DFT results

At the PBEsol+DMFT level, ZnTaTi$_{2}$ (space group P4/mmm, #123) shows a Sommerfeld coefficient γ of 15.096 mJ/(mol K²).
At the PBEsol+DMFT level, SrRhNiBiSb (space group P4/nmm) (+6.75% shear strain between [100] and [001]) shows a Sommerfeld coefficient γ of 8.800 mJ/(mol K²).
According to PBEsol+DMFT, a (001) slab of PtCo (space group I4$_{1}$/amd, #141) (9.4 Å thick layer) has a Sommerfeld coefficient γ of 36.86 mJ/(mol K²).
At the PBEsol+DMFT level, TiSb$_{3}$P (space group Pm, #6) (+1% strain applied along the [010] axis) shows a Sommerfeld coefficient γ of 9.570 mJ/(mol K²).
According to r2SCAN, harmonic, Ba2LaAs2Cl (space group P-3m1) has a r2SCAN ratio of the top to the bottom of the first phonon gap (1 if gapless) of 1, a DFT-r2SCAN zero point energy of 19.6 meV per atom and a r2SCAN vibrational entropy at 298 K of 261.6 J/(mol K).
According to PET-OMAD-S (machine-learned potential), Si3C (space group P31m) has an α$_{V}$/3 (300 K) of 2.216 ×10⁻⁶ K⁻¹, an average Grüneisen parameter at room temperature of 0.445, a constant-pressure heat capacity at room temperature of 70.24 J/(mol K) and an entropy at 298.15 K of 59.64 J/(mol K).
At the r2SCAN meta-GGA level, Rh$_{3}$V (space group P6$_{3}$/mmc, #194) shows a ΔE$_{hull}$ of 0.0 meV per atom, a cohesive energy E$_{c}$ of 5.67 eV atom⁻¹, a density of states at the Fermi level of 0.58 per eV per atom, a γ$_{band}$ of 5.44 mJ/(mol K²) and a density ρ of 11.13 g/cm3.
At the r2SCAN meta-GGA level, Pd$_{5}$Mn (space group P-62m, #189) shows a ΔE$_{hull}$ of 30 meV per atom, a cohesive energy E$_{c}$ of 4.19 eV atom⁻¹, a density of states at the Fermi level of 0.76 per eV per atom, a γ$_{band}$ of 10.68 mJ/(mol K²) and a density ρ of 10.86 g/cm3.